At the r²SCAN level, GdEr4Al15 (R-3m) shows a largest sphere-integrated spin magnetic moment (Er 4f moments omitted) of 7.13 μB.